Simulation summary

We ran r2SCAN+rVV10 on C₁₃H₁₄Cl₂CoN₂ (Imm2) and found that its magnetization M is 0.0 μB per atom.
When Ge₃Si₆Sn (Imm2) is calculated with PET-OMAD-S (machine-learned potential) (remark: without LO-TO splitting), the highest optical phonon frequency at Γ is 475 cm^-1.
We ran DFT (r2SCAN) on AuLa₂Ni₂ (Cmmm) and found that its total DOS at the Fermi energy calculated with SOC is 0.77 per eV per atom.
We ran hybrid DFT (HSE06) on the GaNiV₄ (010) surface (Cmmm) (film thickness 6.2 Å) and found that its calculated bandgap is 0.0 eV.
When Cs₆Hg₄KP₄Rb (Cm) is calculated with hybrid DFT (HSE06) (remark: doubtful), the mh* (harmonic average over directions) is 1.436 m0.
We ran r2SCAN+rVV10 on Cd3MnSe4 (P-43m) and found that its magnetization M is 0.0 μB per atom.
When C9H6EuN3O7 (P-1) is calculated with r2SCAN+rVV10, the elastic stiffness constant C45 is 0.8 GPa, the elastic stiffness constant C46 is 4.4 GPa and the elastic stiffness constant C56 is 0.1 GPa.
When a self-trapped hole in Sn2O3 (R-3) is calculated with r2SCAN+rVV10 (remark: no self-trapped carrier was found), the energy gain of the trapped state over the delocalized state is 0.00 eV.
When the BaPd₅ (0001) surface (P6/mmm) (terminated by a half-occupied layer of BaPd₂, with 3 Pd beneath) is calculated with DFT (r2SCAN), the workfunction is 3.3 eV.
We ran DFT-PBEsol on TaW₃ (Cmcm) and found that its lowest zone-centre optic mode frequency (negative when imaginary) is 142.3 cm^-1, its electron-phonon coupling constant λ is 0.175 and its 300 K electron mean free path is 26.06 nm.
We ran DFT (r2SCAN) on MgSc2TiN4 (P4/mmm) (remark: the magnetic order is undecided) and found that its largest atom-resolved magnetic moment is 0.06 Bohr magnetons, its volume magnetization μ0M is 0.01 T and its modulus of the electron spin polarization P(EF) is 48 %.
When Ag₂HgS₂Se₂Sn (C2) is calculated with G0W0 with spin-orbit coupling, the calculated bandgap is 0.5 eV.
When MgPt₂Sb₂Zr (I4̄2d) is calculated with DFT (r2SCAN), the shear modulus of elasticity is 56.9 GPa, the Young's modulus is 148 GPa, the Poisson ratio is 0.30, the mass per unit volume is 9.71 g cm⁻³, the inverse volume compressibility is 122 GPa and the universal elastic anisotropy (AU) is 0.12.
We ran r2SCAN shifted to the HSE06 gap on Ca₆OSn₂ (Fm3̄m) and found that its optical absorption coefficient for vertical transitions at a wavelength of 589 nm is 40 per μm and its η_max of an ideal 0.5 μm thick solar cell (direct transitions only) is 19.0 %.
We ran DFT (r2SCAN) on the NiPtW (101) surface (P2₁/m) (spin-paired calculation) and found that its γ_surf is 2.8 J/m^2.
When GaO₆PbSb (P3̄1c) is calculated with DFT (r2SCAN), the hull distance is 22 meV per atom, the cohesive energy (E_coh) is 4.30 eV per atom, the mass per unit volume is 7.78 g cm⁻³ and the SOC-corrected formation energy is -1.463 eV per atom.
When tiemannite (HgSe) is calculated with r2SCAN+rVV10, the Re εr at 633 nm wavelength is 10 and the ε″(633 nm) is 5.9.
We ran DFT (r2SCAN) on Al₇N₈Sc (Cm) and found that its magnetization M is 0.0 μB per atom.
We ran r2SCAN+U shifted to the HSE06 gap on RbCr3O5 (C2/m) and found that its refractive index n (λ → ∞) is 2.06, its high-frequency relative permittivity is 4.23, its index of refraction n for 589 nm light is 2.11, its long-wavelength refractive-index anisotropy is 0.087, its Δn at 589 nm is 0.096 and its constringence is 30.
When the GaNi₂Y₂ (011) surface (Immm) (Y-terminated, with Ni beneath) is calculated with DFT (r2SCAN), the γ_surf is 1.4 J/m^2.
When CdS₃SeZn₃ (Amm2) is calculated with Stillinger-Weber (force field), the volume is 22 Å³/atom.
When CdMgTe₂ (Pmc2₁) (300 K) is calculated with r2SCAN+rVV10, the κL is 4.1 W/m-K, the isotopically pure lattice thermal conductivity is 4.1 W/m-K, the κ_lat (grain size 100 nm) is 2.1 W/m-K, the lattice thermal diffusivity αL is 3.5 mm²/s, the heat capacity at constant volume (Cv) is 1.17 MJ/(m³ K) and the heat-capacity-weighted relative anharmonic linewidth (% of phonon frequency) is 1.3.
When a dilute B solute on Si's site in Nb3Si (I-4) is calculated with DFT (r2SCAN) (remark: with a chemical potential of -1.97 eV for the replaced atom), the solution energy relative to the elemental solute is -1.11 eV.
We ran DFT (r2SCAN) on Au₃Ba₂InZn₄ (P4̄m2) and found that its per-atom electron population of the occupied Ba(5p) states is 6.0, its Ba 5p-band center vs. EF (occupied states) is -13.77 eV, its per-atom electron population of the occupied Au(5d) states is 9.8, its Au 5d-band center vs. EF (occupied states) is -4.74 eV, its per-atom electron population of the occupied Zn(3d) states is 10 and its Zn 3d-band center vs. EF (occupied states) is -7.50 eV.